Calculated properties

HfPd14Zn [P4/mmm] by r2SCAN → calculated energy gap including spin-orbit interaction 0.00 eV
triclinic Li₇Au₂Ta₁₅O₄₄ [P1] by r²SCANh → calculated energy gap including spin-orbit interaction 1.97 eV, crystal density 7.89 g/cm³, energy relative to competing phases 61 meV/atom
tetragonal Ta₂Ni₉Sn [P4/mmm] by r2SCAN → calculated energy gap including spin-orbit interaction 0.00 eV
cubic MgHfNiRh [F4̄3m] by r2SCAN → calculated energy gap including spin-orbit interaction 0.00 eV
tetragonal LaIr₂Zn₂B [P4/mmm] by r2SCAN → calculated energy gap including spin-orbit interaction 0.00 eV
orthorhombic Y₅Rh₂Ir [Pbam] by r2SCAN → calculated energy gap including spin-orbit interaction 0.00 eV
CrPt6Cu [P4/mmm] by r2SCAN → calculated energy gap including spin-orbit interaction 0.00 eV
HgS₀.₁₁₉Te₀.₈₈₁ [P3₂21], random mixed crystal by HSE06 → calculated energy gap including spin-orbit interaction 1.04 eV, calculated lowest direct bandgap 1.28 eV, calculated band gap bowing parameter 0.40 eV
InRhO3 [R-3c], random alloy by HSE06 → calculated energy gap including spin-orbit interaction 2.69 eV
trigonal CoPdIrO₆ [P3̄1c] by r²SCAN+U → calculated energy gap including spin-orbit interaction 0.00 eV
tetragonal Ti₂Au₃ [P4/nmm] by r2SCAN → calculated energy gap including spin-orbit interaction 0.00 eV
tetragonal CsTlPbBi₂ [I4̄m2] by HSE06 → calculated energy gap including spin-orbit interaction 0.00 eV
InP₀.₇₅₆Sb₀.₂₄₄ [F4̄3m], random mixed crystal by HSE06 → calculated energy gap including spin-orbit interaction 0.82 eV, calculated band gap bowing parameter 1.31 eV, bowing parameter b (with SOC) 1.43 eV
Tl3Cu2HgF9 [P-3m1] by r2SCAN → calculated energy gap including spin-orbit interaction 0.00 eV
HfSe1.125S1.875 [P21/m], random alloy by HSE06 → calculated energy gap including spin-orbit interaction 1.66 eV, calculated lowest direct bandgap 1.77 eV, calculated band gap bowing parameter 0.31 eV
Ni2IrZn6 [P-3m1] by r2SCAN → calculated energy gap including spin-orbit interaction 0.00 eV
tetragonal Mg₈InAl₁₅Ge₈N₃₂ [I4̄] by r²SCANh → calculated energy gap including spin-orbit interaction 4.45 eV, crystal density 4.07 g/cm³, energy relative to competing phases 43 meV/atom
monoclinic Ce₂UAs₂N₂ [C2/m] by r2SCAN → calculated energy gap including spin-orbit interaction 0.00 eV
tetragonal Sr₂ScRh₄Sb₃ [P4̄m2] by r2SCAN → calculated energy gap including spin-orbit interaction 0.00 eV
Y8GeP3Te4 [R-3m] by r²SCAN+rVV10 → calculated energy gap including spin-orbit interaction 0.00 eV
ThCr2Si2-type CeIr₂Si₂ by r2SCAN → calculated energy gap including spin-orbit interaction 0.00 eV; vs expt.: CeIr2Si2 (phase not stated): band gap 0 eV (a metal, no gap)
CdGe₀.₆₂₅Si₀.₃₇₅P₂ [I4̄2d], random mixed crystal by HSE06 → calculated energy gap including spin-orbit interaction 2.02 eV
orthorhombic VSnSb [Fddd] by r2SCAN → calculated energy gap including spin-orbit interaction 0.00 eV
cubic Cu₃SnS₄ [P4̄3m] by r2SCAN → calculated energy gap including spin-orbit interaction 0.00 eV; vs expt.: Cu3SnS4 (tetragonal, I-42m): optical gap 1.35 eV (spray pyrolysis film, optical absorption)
tetragonal TmMgSn [I4/mmm] by r2SCAN (remark: 4f levels left out) → calculated energy gap including spin-orbit interaction 0.00 eV
AlGeTe3 [Cmc21] by HSE06 → calculated energy gap including spin-orbit interaction 0.00 eV
tetragonal YTaCo₂ [P4/mmm] by r2SCAN → calculated energy gap including spin-orbit interaction 0.00 eV